Computed values

When bismuth germanate (Bi4Ge3O12) in I-43d, #220 is calculated with r2SCAN, the net moment per formula unit is 0.00 μB. When LuCo2Ge2 in I4/mmm, #139 is calculated with r2SCAN, the magnetic moment per formula unit is 0.00 μB. We ran PBE on CsPb2Br2Cl3 in C2/c and found that its magnetic moment is 0.00 μB/formula unit. We ran PBE on LiCo2Tl in P63/mmc, #194 (remark: another spin order may be lower) and found that its magnetic moment per formula unit is 2.69 μB. We ran SCAN on Mn6GaSn in P-6m2, #187 (remark: not the ground state) and found that its net magnetic moment is 17.21 μB per formula unit. When BaCaO2 in Pnma is calculated with r2SCAN, the magnetic moment is 0.00 μB per formula unit. We ran r2SCAN+D4 on C15 LaRu2 in Fd-3m and found that its net magnetic moment is 0.31 μB/formula unit. When Nb4Fe2Ge in Cmmm, #65 is calculated with PBEsol (remark: the magnetic order is undecided), the magnetic moment per formula unit is 2.33 μB. When InAl2As3 in Cc, #9 is calculated with HSE06+D3, the magnetic moment per formula unit is 0.00 μB. When Au3NbTe4 in P-3m1 is calculated with r2SCAN+rVV10 (remark: the magnetic order is undecided), the magnetic moment is 0.00 μB/formula unit. We ran LDA on Ti2CrN in R-3m, #166 and found that its total magnetic moment is 0.5 μB/formula unit. We ran r2SCAN+rVV10 on MgInCl3 in R-3c, #167 and found that its total magnetic moment is 0.00 μB/formula unit. When ReTeSeCl4 in I-4, #82 is calculated with HSE06+D3, the magnetic moment is 0.00 μB per formula unit. We ran r2SCAN+U+rVV10 on MgMn3Br8 in R-3m, #166 and found that its total spin moment per formula unit is 0.00 μB. When TiPt2 in Cmmm, #65 is calculated with SCAN, the total spin moment is 0.56 μB/formula unit. When Li4Ba4ScB30 in P4/m, #83 is calculated with r2SCAN, the net moment per formula unit is 0.00 μB. When FePtPdCu in F222, #22 is calculated with LDA (remark: another spin order may be lower), the magnetic moment is 3.78 μB/formula unit. When B20 cobalt monosilicide is calculated with r2SCAN+D4, the total spin moment is 0.00 μB per formula unit. We ran PBEsol+U on EuIr2Si2 in I4/mmm, #139 and found that its magnetic moment per formula unit is 7.04 μB. When Li2CaSiS4 in I-42m, #121 is calculated with r2SCANh, the magnetic moment is 0.00 μB per formula unit. We ran r2SCAN+rVV10 on CsCeBeSe4 in P21/m, #11 and found that its net magnetisation is 0.17 μB per formula unit. When ThSiC2 in Pbca, #61 is calculated with r2SCAN, the magnetic moment is 0.00 μB per formula unit. We ran r2SCAN on Ag5Te2Br in Pnma, #62 and found that its total magnetization per formula unit is 0.00 Bohr magnetons. When RaFe2Bi2 in I4/mmm, #139 is calculated with PBEsol (remark: another spin order may be lower), the magnetic moment per formula unit is 4.91 μB. We ran r2SCAN on LiPd6Zn2 in P42/mnm, #136 and found that its net magnetic moment is 0.00 μB per formula unit. When BaTmCuS3 in Cmcm, #63 is calculated with r2SCAN (remark: 4f moments left out), the total magnetic moment per formula unit is 0.00 μB. When CoPd3PtNi4 in Fmm2, #42 is calculated with HSE06 (remark: another spin order may be lower), the total magnetization per formula unit is 7.36 Bohr magnetons. When KSiB3 in R-3m is calculated with r2SCAN+rVV10, the total spin moment is 0.00 μB/formula unit. When L12 FePd3 in Pm-3m is calculated with B3LYP, the net magnetic moment is 4.57 μB per formula unit. When LiPb2US5 in Cmc21, #36 is calculated with r2SCAN+rVV10, the magnetic moment is 0.00 μB per formula unit. We ran LDA on Co4PtNi in Pmm2 (remark: another spin order may be lower) and found that its net magnetisation is 7.41 μB per formula unit. When TiBrCl in P4/nmm, #129 is calculated with PBE (remark: another spin order may be lower), the magnetic moment is 2.00 μB/formula unit.